[LDA against the same mixture relaxed again] Bi2TiO5 (No. 36), compare: mixture: LDA energy relative to the mixture of competing phases = 36 meV per atom